Computed values

At the DFT (r2SCAN) level, monoclinic Cu2CdSiTe2S2 (space group #5) shows a highest phonon frequency of 482 cm-1, a highest longitudinal phonon frequency at gamma of 482 cm-1, a mean phonon frequency of 177 cm-1, a Debye temperature of the mean phonon frequency of 340 K, a widest phonon gap of 79 cm-1 and a zero point energy of 32.9 meV/atom.
At the r2SCAN with HSE06 band edges level, a Fe atom occupying a Nd lattice site in PbFCl-type ClNdO (Δμ at the growth limit of lowest defect ΔHf) shows a formation energy with Fermi level at valence band top (charge -1) of 4.04 eV, a formation energy with Fermi level at valence band top (charge -2) of 9.92 eV and a formation energy with Fermi level at valence band top (charge -3) of 16.47 eV.
At the r2SCAN+rVV10 with HSE06 band edges level, zinc-blende BN(110) contacted by cubic Sr3SnO(110) (remark: this method failed a lab check: a barrier's change between two metals on one substrate) shows an electron barrier of 1.46 eV and a hole barrier of 4.33 eV.
At the DFT (PBEsol) level, tetragonal Sc3Co2Ga (space group #123) shows a volume of 15.8 Å³/atom.
According to r2SCAN+rVV10, orthorhombic LaY4Se6 (space group #63) has a mean Bader basin volume (La) of 22.1 Å³, a mean Bader basin volume (Y) of 15.8 Å³ and a mean Bader basin volume (Se) of 32.4 Å³.
At the DFT (r2SCAN) level, monoclinic Y2Ni2Ga3 (space group #12) shows an elastic constant (C11) of 139 GPa, an elastic constant (C12) of 79.9 GPa, an elastic constant (C13) of 61.1 GPa, an elastic constant (C22) of 175 GPa, an elastic constant (C23) of 86.2 GPa and an elastic constant (C33) of 159 GPa.
At the r2SCAN with HSE06 band edges level, an Y_Sr center in monazite-type SrSeO4 shows a zero phonon line (hole capture at charge -1) of 4.15 eV, a relaxation energy (hole capture at charge -1) of 1.51 eV, a mean phonon energy (hole capture at charge -1) of 49 meV, a lower bound on the Huang Rhys factor (hole capture at charge -1) of 30.9, a classical barrier to nonradiative capture (hole capture at charge -1) of 1.16 eV and an emission peak if radiative (hole capture at charge -1) of 2.64 eV.
According to DFT (r2SCAN), Cu2CdSnSe3Te (space group Cm) (-0.5% biaxial strain in the (010) plane) has an energy relative to the unstrained cell of 0.394 meV/atom and a mean in-plane stress, positive in tension of -0.474 GPa.
At the HISS level, B2 PdAl (+2.4% (001) biaxial strain) (remark: doubtful: the k-mesh, or the interpolation on it, may be too coarse) shows a lowest optical phonon at the zone centre (negative if imaginary) of 217.4 cm⁻¹.
According to DFT (r2SCAN), tetragonal Sc2ZrP2 (space group #127) has a shear modulus of 74.9 GPa, a Young's modulus of 182 GPa, a Poisson ratio of 0.22, a density of 4.44 g/cm³, a hydrostatic bulk modulus of 108 GPa and a universal anisotropy index of 0.07.
At the DFT (r2SCAN) level, monoclinic Y2In3Si2 (space group #12) shows an electrons per atom (filled shells, Y 4d) of 2.3, a band centre from the Fermi level (filled shells, Y 4d) of -2.46 eV, an electrons per atom (filled shells, In 5s) of 1.1, a band centre from the Fermi level (filled shells, In 5s) of -5.67 eV, an electrons per atom (filled shells, In 5p) of 2.0 and a band centre from the Fermi level (filled shells, In 5p) of -3.68 eV.
According to DFT (r2SCAN), tetragonal SrPd2Al2 (space group #139) has a field gradient Vzz (Sr) of 3.67 ×10²¹ V/m², a field gradient's asymmetry (Sr) of 0.00, a quadrupole coupling size (Sr) of 27.1 MHz, a highest NQR line (Sr) of 4.51 MHz, a field gradient Vzz (Pd) of -2.83 ×10²¹ V/m² and a field gradient's asymmetry (Pd) of 0.00.
According to DFT (r2SCAN), orthorhombic ordered Hf0.5Zr0.5V2 (space group #22) has a bulk modulus of 114 GPa.
At the DFT (r2SCAN) level, monoclinic ordered ZnSiAs0.5P1.5 (space group #5) shows a field gradient Vzz (Zn) of 1.64 ×10²¹ V/m², a field gradient's asymmetry (Zn) of 0.18, a quadrupole coupling size (Zn) of 4.83 MHz, a highest NQR line (Zn) of 1.44 MHz, a field gradient Vzz (Si) of -0.175 ×10²¹ V/m² and a field gradient's asymmetry (Si) of 0.99.
At the DFT (r2SCAN) level, tetragonal YIrPdGe2 (space group #119) shows an interband ε2 (3 eV) of 8.6 and an interband ε2 (5 eV) of 8.5.
At the DFT (r2SCAN) level, monoclinic Ca2ZnIn2 (space group #12) shows an elastic constant (C11) of 75.7 GPa, an elastic constant (C12) of 25.9 GPa, an elastic constant (C13) of 24.8 GPa, an elastic constant (C22) of 70.0 GPa, an elastic constant (C23) of 34.8 GPa and an elastic constant (C33) of 68.9 GPa.
At the DFT (r2SCAN) level, Na2DyTmS4 (space group P2/m) (remark: 4f levels left out) shows an energy above hull of 1 meV/atom and a density of 4.72 g/cm³.
According to DFT (r2SCAN), orthorhombic Sr2Pt3 (space group #64) has an elastic constant (C44) of 33.5 GPa, an elastic constant (C55) of 56.9 GPa and an elastic constant (C66) of 27.0 GPa.
According to DFT (PBEsol), tetragonal AlAs (space group #136) has a bulk modulus of 66 GPa. In experiments on AlAs (cubic, F-43m), the bulk modulus is 78 GPa.
At the r2SCAN+rVV10 level, rhombohedral Li6TlPb (space group #166) shows a magnetic moment of 0.00 μB/atom.
According to DFT (r2SCAN), monoclinic CsLiHfSe3 (space group #11) has a r2SCAN gap without the coupling of 1.50 eV.
At the DFT (r2SCAN) level, orthorhombic TaNb4W3 (space group #53) shows a resistivity times mean free path along worst axis of 6.19 ×10⁻¹⁶ Ω m².
According to hybrid DFT (HSE06), a K_Ba center in hexagonal LiBaAs (space group #187) has a transition level above valence band (0/-1) of 0.01 eV and a transition level below conduction band (0/-1) of 1.21 eV.
At the DFT (r2SCAN) level, a neutral V_Sr center in tetragonal SrAu2Sn2 (space group #129) (strontium chemical potential at its upper limit) shows a unrelaxed formation energy of 3.63 eV.